DFT results

## PdZnIn4 in P4/mmm
hybrid DFT (HSE06) results
density of states N(E) averaged over approximately EF ± 0.2 eV: 0.344 states/eV per atom

## Ba₃Si₂As₄ in C2/c
r2SCAN+SOC results
spin-splitting energy ΔE (VB): 0.00 meV
coefficient α of the SOC-induced valence-band spin splitting: 0.00 eV Å
conduction-electron spin splitting: 0.00 meV
conduction-band spin-splitting coefficient α: 0.00 eV Å

## V₄CrFe in P4/mmm
HSEsol results
volume: 11.8 Å³/atom

## In4NP2As in P3m1
PET-MAD-S 1.6 (machine-learned potential) results
softest optical mode frequency at q = 0 (negative if unstable): 40.38 cm^-1

## Hg₄CdTe₅ in P3m1
r2SCAN+rVV10 results
G: 13 GPa
Young's modulus of elasticity: 35 GPa
lab value: Hg0.8Cd0.2Te (alloy, F-43m): Young's modulus 48.1 GPa (single crystal, (111) face, Bridgman-grown)

## PbCl4 in I-42m
DFT (LDA) results
softest optical mode frequency at q = 0 (negative if unstable): 59.42 cm^-1

## vanadium antimonate (VSbO₄) in I4₁md
DFT (r2SCAN) results
mean Bader atomic volume of vanadium: 8.0 Å³
mean Bader atomic volume of antimony: 9.0 Å³
mean Bader atomic volume of oxygen: 12.2 Å³

## Sc₃P(021) in Cmcm
DFT (PBEsol) results
surface energy per unit area: 1.44 J m-2